Calculated properties

Sc5Zn24 in I-43m, #217 by r²SCAN => E_hull 34 meV per atom, energy of cohesion 2.16 eV/atom, electronic DOS g(EF) 0.30 per eV per atom, unrenormalised electronic heat capacity coefficient 20.6 mJ/(mol K²), volumetric mass density 6.64 g/cm3
Zr8ZnSn2 in C2/m, #12 by r²SCAN => E_hull 108 meV per atom, energy of cohesion 5.13 eV/atom, electronic DOS g(EF) 1.12 per eV per atom, unrenormalised electronic heat capacity coefficient 29.1 mJ/(mol K²), volumetric mass density 7.08 g/cm3, DFT+SOC formation energy -0.263 eV/atom
a-SiAlON (33.8 at.% Si, 6.4 at.% Al, 24.5 at.% O and 35.2 at.% N) by r2SCAN+rVV10 (remark: a learned potential made the glass) => lattice vibrational entropy at 300 K 1.34 k_B per atom, zero-point vibrational energy (ZPVE) 107 meV per atom
Ca2Ag4In5 in Immm, #71 by r²SCAN => E_hull 67 meV per atom, energy of cohesion 2.79 eV/atom, electronic DOS g(EF) 0.34 per eV per atom, unrenormalised electronic heat capacity coefficient 8.7 mJ/(mol K²), volumetric mass density 7.10 g/cm3
Ba2ScAlS5 in Cmc2_1, #36 by r2SCAN+rVV10 => heat capacity at constant volume (50 K) 54.9 J/(mol K), heat capacity at constant volume (100 K) 122.4 J/(mol K), heat capacity at constant volume (200 K) 183.6 J/(mol K), heat capacity at constant volume (298 K) 203.4 J/(mol K), heat capacity at constant volume (600 K) 218.7 J/(mol K), heat capacity at constant volume (1000 K) 222.3 J/(mol K)
Ti4PdZn in P4/mmm by r²SCAN => E_hull 0.0 meV per atom, energy of cohesion 4.37 eV/atom, electronic DOS g(EF) 0.70 per eV per atom, unrenormalised electronic heat capacity coefficient 9.96 mJ/(mol K²), volumetric mass density 6.29 g/cm3
V3Cr3Si2 in R32, #155 by r²SCAN => E_hull 5 meV per atom, energy of cohesion 4.62 eV/atom, electronic DOS g(EF) 0.43 per eV per atom, unrenormalised electronic heat capacity coefficient 8.00 mJ/(mol K²), volumetric mass density 6.35 g/cm3
Bi5Ir2O12 in C2/m, #12 by r²SCAN => E_hull 47 meV per atom, energy of cohesion 4.27 eV/atom, electronic DOS g(EF) 0.24 per eV per atom, unrenormalised electronic heat capacity coefficient 10.6 mJ/(mol K²), volumetric mass density 9.79 g/cm3, DFT+SOC formation energy -1.010 eV/atom
Nb6PtAg in Pm-3, #200 by r²SCAN => E_hull 108 meV per atom, energy of cohesion 6.03 eV/atom, electronic DOS g(EF) 1.15 per eV per atom, unrenormalised electronic heat capacity coefficient 21.68 mJ/(mol K²), volumetric mass density 10.18 g/cm3, DFT+SOC formation energy -0.147 eV/atom
Ba2CuSe3 in P4/nmm, #129 by PET-MAD, harmonic, on a structure that the potential relaxed and DFT didn't => upper edge divided by lower edge of the lowest-frequency gap in the phonon spectrum computed with a machine-learning force field (1 without a gap) 1.1, ZPE (MLIP) 18.8 meV per atom, vibrational entropy at 298 K from a machine-learning potential 274.2 J/(mol K)
LaRuGe in P6_3/mmc, #194 by PBEsol+DMFT => Sommerfeld coefficient 5.850 mJ/(mol K²)
Al2Ga3N5 in Imm2, #44 by PET-OMAD-S (machine-learned potential) => lowest zone-centre optic mode frequency (negative when imaginary) 125.5 cm^-1, average linear CTE at 300 K 3.604 ppm/°C, Grüneisen parameter at 300 K 0.789, Cp(300 K) 169.9 J/(mol K), entropy S at T = 298.15 K 145.9 J/(mol K)
CuNiGeS4 in Imma, #74 by r²SCAN => E_hull 33 meV per atom, energy of cohesion 3.87 eV/atom, electronic DOS g(EF) 0.26 per eV per atom, unrenormalised electronic heat capacity coefficient 4.27 mJ/(mol K²), volumetric mass density 4.57 g/cm3
Ti5Ir4Cu in P4/mmm, #123 by r²SCAN => E_hull 88 meV per atom, energy of cohesion 6.30 eV/atom, electronic DOS g(EF) 0.99 per eV per atom, unrenormalised electronic heat capacity coefficient 23.2 mJ/(mol K²), volumetric mass density 12.04 g/cm3, DFT+SOC formation energy -0.717 eV/atom
CsYb3Se4 in P6_3/mmc, #194 by r2SCAN+rVV10 => E_hull 0.0 meV per atom, energy of cohesion 4.42 eV/atom, electronic DOS g(EF) 1.56 per eV per atom, unrenormalised electronic heat capacity coefficient 29.36 mJ/(mol K²), volumetric mass density 7.11 g/cm3, DFT+SOC formation energy -2.149 eV/atom
Ta4WMo in P4/mmm, #123 by PBEsol+DMFT => Sommerfeld coefficient 14.046 mJ/(mol K²)
TiPdPt in P6_3/mmc, #194 by PBEsol+DMFT => Sommerfeld coefficient 6.720 mJ/(mol K²)
NbW8 in I4/mmm, #139 by r²SCAN => E_hull 4 meV per atom, energy of cohesion 7.83 eV/atom, electronic DOS g(EF) 0.35 per eV per atom, unrenormalised electronic heat capacity coefficient 7.38 mJ/(mol K²), volumetric mass density 17.91 g/cm3, DFT+SOC formation energy -0.025 eV/atom
K2Ni3S4 in Fddd, #70 by r²SCAN => heat capacity at constant volume (50 K) 57.6 J/(mol K), heat capacity at constant volume (100 K) 120.6 J/(mol K), heat capacity at constant volume (200 K) 182.7 J/(mol K), heat capacity at constant volume (298 K) 203.4 J/(mol K), heat capacity at constant volume (600 K) 218.7 J/(mol K), heat capacity at constant volume (1000 K) 222.3 J/(mol K)
GdNiGeSi in Cmcm, #63 by r²SCAN => E_hull 0.0 meV per atom, energy of cohesion 5.13 eV/atom, electronic DOS g(EF) 0.33 per eV per atom, unrenormalised electronic heat capacity coefficient 3.12 mJ/(mol K²), volumetric mass density 7.72 g/cm3
YNiRu2Ga4 in R-3m by r²SCAN => E_hull 92 meV per atom, energy of cohesion 4.55 eV/atom, electronic DOS g(EF) 0.54 per eV per atom, unrenormalised electronic heat capacity coefficient 10.24 mJ/(mol K²), volumetric mass density 8.23 g/cm3
Cr2Rh2N in R-3m, #166 by r²SCAN => E_hull 134 meV per atom, energy of cohesion 4.83 eV/atom, electronic DOS g(EF) 0.71 per eV per atom, unrenormalised electronic heat capacity coefficient 8.35 mJ/(mol K²), volumetric mass density 9.34 g/cm3
BaIrRhO6 in P312, #149, under uniaxial strain of +1% in the [0001] direction by PBEsol+DMFT => Sommerfeld coefficient 8.127 mJ/(mol K²)
Gd4GeO8 in Pnma by r²SCAN => phonon entropy at 50 K 25 J/(mol K), phonon entropy at 100 K 82 J/(mol K), phonon entropy at 200 K 196 J/(mol K), phonon entropy at 298 K 290 J/(mol K), phonon entropy at 600 K 489 J/(mol K), phonon entropy at 1000 K 649 J/(mol K)
Sr3ZnAs3 in Cmce, #64 by r2SCAN+rVV10 => E_hull 64 meV per atom, energy of cohesion 3.52 eV/atom, electronic DOS g(EF) 0.64 per eV per atom, unrenormalised electronic heat capacity coefficient 10.57 mJ/(mol K²), volumetric mass density 4.68 g/cm3
PuZnAsO in R-3m, #166 by r²SCAN => E_hull 0.0 meV per atom, energy of cohesion 4.44 eV/atom, electronic DOS g(EF) 0.10 per eV per atom, unrenormalised electronic heat capacity coefficient 0.96 mJ/(mol K²), volumetric mass density 9.06 g/cm3, DFT+SOC formation energy -1.808 eV/atom
CoPd in Pmma, #51, biaxially strained by +3% in the (001) plane by PBEsol+DMFT (remark: doubtful: the run may have ended in a false, metastable or unconverged electronic or spin state) => Sommerfeld coefficient 84.36 mJ/(mol K²)
amorphous aluminum strontium hafnium oxide (Sr/(Al+Sr+Hf) = 0.33, Hf/(Al+Sr+Hf) = 0.22) by r2SCAN+rVV10 (remark: a learned potential made the glass) => lattice vibrational entropy at 300 K 2.38 k_B per atom, zero-point vibrational energy (ZPVE) 72.5 meV per atom
Fe2Ga2Ge in C2/m, #12 by PBEsol+DMFT (remark: not the ground state; doubtful: the result may owe much to the strain of another method's geometry) => Sommerfeld coefficient 39.195 mJ/(mol K²)
BiAlS in C2/m, #12 by r2SCAN+rVV10 => E_hull 70 meV per atom, energy of cohesion 3.75 eV/atom, electronic DOS g(EF) 0.07 per eV per atom, unrenormalised electronic heat capacity coefficient 0.54 mJ/(mol K²), volumetric mass density 5.28 g/cm3, DFT+SOC formation energy -0.605 eV/atom
1T-MoS2 in P-3m1, #164 by PBEsol+DMFT => Sommerfeld coefficient 2.994 mJ/(mol K²)
ScHfPd6 in P4/mmm, #123 by r²SCAN => E_hull 0.0 meV per atom, energy of cohesion 5.27 eV/atom, electronic DOS g(EF) 0.24 per eV per atom, unrenormalised electronic heat capacity coefficient 4.48 mJ/(mol K²), volumetric mass density 11.38 g/cm3, DFT+SOC formation energy -0.893 eV/atom